CuAlO2 with 50% CuGaO2, doped with 10^20.14 cm⁻³ Mg, grown at 950 °C with anion share 0.8 and copper share 1 and 10^−2 bar of hydrogen, annealed at 600 °C; r2SCAN (remark: hydrogen from H2 or its compound with the anion, whichever gives it the lower chemical potential); log₁₀ of the valence-band hole concentration in cm⁻³ 19.41; log10(compensating charge concentration [cm^-3]) 14.07
cubic diamond (carbon), (001) in-plane biaxial strain of -2%; GW (G₀W₀@PBEsol); calculated band gap E$_g$ 5.14 eV [lab value: unstrained C (diamond, Fd-3m): band gap = 5.5 eV (298 K)]
MnCu4In (P63mc), transition: Curie; PBE force theorem; force-theorem Weiss temperature 127 K; energy width of the spin-wave dispersion within the force-theorem approach 27 meV
IrO3 (R-3c); r2SCAN; E$_{form}$ -0.61 eV per atom